{"formula": "Ti4Re3Cu", "sg": "P4/mmm", "xc": "r2SCAN", "bulk modulus [GPa]": 200}
{"formula": "Mn3Co", "sg": "Pm-3m", "xc": "PBEsol", "remark": "doubtful", "bulk modulus [GPa]": 311}
{"formula": "Be2AlRh3", "sg": "P-3m1", "xc": "PET-OMAD-S (machine-learned potential)", "bulk modulus [GPa]": 198}
{"formula": "Zr2BS", "sg": "R-3m", "xc": "r2SCAN", "bulk modulus [GPa]": 144}